Calculated properties

Crystal & Space group & Theory & Remark & Result \\
\hline
NaMn2CrO6 & P63/mcm & r²SCAN+rVV10 & the magnetic order is undecided & net magnetic moment 0.00 μB per formula unit \\
mercury cadmium selenide Hg$_2$CdSe$_3$ & Cc & r2SCAN meta-GGA & - & net magnetic moment 0.00 μB/formula unit \\
Cu$_3$AsSe$_4$ & I$\bar{4}$2m & r²SCAN+rVV10 & - & magnetic moment 0.00 μB per formula unit \\
thallium bismuth neptunium sulfide Tl$_2$BiNpS$_4$ & P2/m & r²SCAN+rVV10 & - & total spin moment 0.00 μB per formula unit \\
MoFeIr2 & Pmmm & PBEsol+SOC & not the ground state & magnetic moment 2.41 μB per formula unit \\
FeCo3Pd & P-1 & r2SCAN meta-GGA & another spin order may be lower & magnetic moment 8.66 μB/formula unit \\
Gd-Ir-Ga compound Gd$_2$Ir$_3$Ga$_9$ & Cmcm & PBE+U & - & magnetic moment per formula unit 0.00 μB \\
La-Pt-Ga compound LaPt$_6$Ga$_4$ & P$\bar{6}$m2 & r2SCAN meta-GGA & - & total spin moment 0.00 μB/formula unit \\
UFeGa5 & P4/mmm & DFT (PBEsol) & - & total magnetic moment 0.00 μB/formula unit \\
plutonium disilicide & Cmmm & MS1 & - & magnetic moment 0.00 μB/formula unit \\
ZrNb3 & P4/nmm & DFT (PBEsol) & - & net magnetic moment 0.00 μB/formula unit \\
Eu2Au2In & P4/mbm & PBE+U & another spin order may be lower & total spin moment per formula unit 14.50 μB \\
K₂OsI₅Br & I4mm & HSE06 hybrid DFT & another spin order may be lower & net magnetic moment 2.00 μB/formula unit \\
WBrCl3 & P-1 & r²SCAN+U+rVV10 & - & magnetic moment per formula unit 0.00 μB \\
B2 ruthenium monoaluminide & Pm$\bar{3}$m & r²SCAN-L & - & total spin moment per formula unit 0.00 μB \\
lanthanum bismuth oxide LaBiO$_3$ & Pnma & r2SCAN meta-GGA & - & net magnetic moment 0.00 μB per formula unit \\
TiMoBe4 & F-43m & r2SCAN meta-GGA & - & total magnetic moment 0.00 μB/formula unit \\
ScTeI & Pmmn & r²SCAN+D4 & - & total spin moment 0.00 μB per formula unit \\
La-Y compound La$_2$Y & I4/mmm & DFT (PBEsol) & - & magnetic moment 0.00 μB per formula unit \\
KGeON & Pca2$_1$ & r2SCAN meta-GGA & - & magnetic moment per formula unit 0.00 μB \\
L12 Mg$_3$Sn & - & r2SCAN meta-GGA & - & magnetic moment 0.00 μB per formula unit \\
Sc-Fe-Rh-Al compound ScFeRh$_2$Al$_2$ & P4/mmm & r2SCAN meta-GGA & - & net magnetic moment per formula unit 0.00 μB \\
Mo$_2$SCl$_2$ & Cmcm & r²SCAN+rVV10 & - & net magnetic moment per formula unit 0.00 μB \\
Zr-Mn-Bi compound Zr$_6$MnBi$_2$ & P$\bar{6}$2m & r2SCAN meta-GGA & other calculations of this phase find no net moment & net moment 3.22 μB per formula unit \\